Task: estimate the DFT (r2SCAN) result for AuPd4 (No. 71).
Answer: crystal density 13.4 g/cc